- Nb<sub>2</sub>Pt<sub>3</sub> (I4/mmm): PBEsol+DMFT Sommerfeld coefficient 13.220 mJ/(mol K²)
- YOF (Pnma): r²SCAN entropy of lattice vibrations at 50 K 2.4 J/(mol K), entropy of lattice vibrations at 100 K 12.9 J/(mol K), entropy of lattice vibrations at 200 K 39.6 J/(mol K), entropy of lattice vibrations at 298 K 62.1 J/(mol K), entropy of lattice vibrations at 600 K 109.2 J/(mol K), entropy of lattice vibrations at 1000 K 146.1 J/(mol K)